- rock-salt CaS [Fm-3m, #225], biaxially strained by +0.8% in the (111) plane: LDA energy relative to the unstrained structure 1.018 meV atom⁻¹, average of the two in-plane principal stresses (tension taken as positive) 0.988 GPa